When orthorhombic V2Cu [Fmmm, No. 69] (biaxially strained by +2.4% in the (001) plane) is calculated with optB88-vdW, the calculated band gap is 0.00 eV.

We ran hybrid DFT (HSE06) on hexagonal Pd6GeSi2 [P-62m, No. 189] and found that its calculated band gap is 0.00 eV.